Simulation summary

* Mg2Ni (space group I4/mmm): r²SCAN cell volume V (Z = 2) 98.88 Å³, volume per atom 16.48 Å³